| formula | space group | theory | calculated electronic band gap at the HISS level [eV] | offset of the lowest direct gap above the band gap calculated with HISS [eV] |
|---|---|---|---|---|
| BaBr₂·2H₂O | P4/nmm, No. 129 | HISS | 5.65 | 0.13 |
| ordered ZrI₁.₅Cl₀.₅ | P2₁/m, No. 11 | HISS | 0.50 | 0.06 |